Simulation summary

NaCaScBr6 (space group P-31c)
functional: r²SCAN+rVV10
E$_{hull}$: 8 meV per atom
cohesion energy: 3.85 eV per atom
mass density: 3.59 g/cm³

TaRuIrAl (space group Pmmm)
functional: HSE
remark: doubtful: it includes the strain energy of another functional's geometry
enthalpy of formation: -0.83 eV per atom